Simulation summary

| formula | space group | case | method | remark | magnetization M [Bohr magnetons per atom] |
|---|---|---|---|---|---|
| monoclinic WInO<sub>4</sub> | C2/m | - | r2SCAN+U | - | 0.00 |
| D03 GaFe<sub>3</sub> | - | - | GGA-PBEsol | doubtful | 1.47 |
| orthorhombic InMnBr<sub>3</sub> | Pnma | - | r2SCAN+U+rVV10 | - | 0.00 |
| orthorhombic Pu<sub>2</sub>FrCl<sub>7</sub> | Cmmm | - | r2SCAN+rVV10 | - | 0.00 |
| tetragonal NiO | I4/mmm | spins up-up-down | rev-vdW-DF2 | - | 0.33 |
| monoclinic Na<sub>2</sub>CoMn<sub>2</sub>S<sub>6</sub> | C2/m, monoclinic | - | r²SCAN | - | 0.64 |
| rhombohedral In<sub>4</sub>MnCaO<sub>8</sub> | R3m | - | r2SCAN+U | - | 0.00 |
| ZnBe2Se3 | Pna21 | - | r2SCAN+rVV10 | - | 0.00 |
| monoclinic Ni<sub>2</sub>PdCo<sub>2</sub> | C2/m | - | GGA-PBEsol | - | 1.00 |
| rhombohedral Yb<sub>2</sub>LaN<sub>3</sub> | R-3m | - | r²SCAN | - | 0.00 |
| Cs4NaSnWO3F9 | Pm | - | r²SCAN | - | 0.00 |
| BeCO3 | R-3c | - | r²SCAN | - | 0.00 |
| orthorhombic NiIrFeV | Pmmm | +1% biaxial strain in the (001) plane, other dimensions held | r²SCAN | doubtful | 0.44 |
| cubic NiP<sub>4</sub>F<sub>12</sub> | I-43m | - | r2SCAN+rVV10 | - | 0.00 |
| tetragonal InCr<sub>2</sub>Nb<sub>3</sub> | P4<sub>2</sub>/mmc | - | r²SCAN | the magnetic order is undecided | 0.05 |
| orthorhombic V<sub>2</sub>MnO<sub>5</sub> | Cmcm | - | r2SCANh | - | 0.00 |
| monoclinic MnHfO<sub>4</sub>(010) surface | P2/c | 10.3 Å film | GGA-PBEsol | not the ground state | 0.50 |
| MgSnSb2 | I-42d | - | r2SCAN+rVV10 | - | 0.00 |
| monoclinic PuNpSr<sub>2</sub>O<sub>6</sub> | P2<sub>1</sub>/c | - | r²SCAN | - | 0.70 |
| monoclinic C<sub>8</sub>H<sub>32</sub>B<sub>6</sub>CrO<sub>2</sub> | P2<sub>1</sub>/c | - | HSE | not the ground state; doubtful: the run may have ended in a false, metastable or unconverged electronic or spin state | 0.04 |
| cubic Ru<sub>4</sub>Ti<sub>3</sub>Si | Im-3m | - | r²SCAN | - | 0.00 |
| tetragonal Al<sub>4</sub>In<sub>2</sub>YGd | P4/mmm | 1 + 1 superlattice | HSE | - | 0.89 |
| CsLa2AgHgTe5 | P21/c | - | r²SCAN | - | 0.00 |
| monoclinic Sn<sub>5</sub>Se<sub>7</sub> | C2/m | - | r2SCAN+rVV10 | - | 0.00 |
| YAs | P63/mmc | - | r²SCAN | - | 0.00 |
| monoclinic InAu<sub>3</sub>Rb<sub>3</sub> | C2/m | - | r²SCAN | - | 0.00 |
| rhombohedral Ga<sub>2</sub>GeTe<sub>3</sub> | R3m | - | optB86b-vdW | - | 0.00 |
| cubic AlMn<sub>4</sub>Nb | F-43m | - | WC | - | 0.69 |
| monoclinic Ga<sub>3</sub>Zn<sub>3</sub>N<sub>5</sub> | P2/m | - | HSE | - | 0.00 |
| orthorhombic W<sub>3</sub>V<sub>2</sub>O<sub>12</sub> | Pbcn | - | r2SCAN+U | - | 0.00 |
| RbSrRuO3 | C2/m | - | r²SCAN | - | 0.00 |
| monoclinic Ba<sub>3</sub>PO<sub>2</sub>N<sub>2</sub>F | C2/c | - | r²SCAN | - | 0.00 |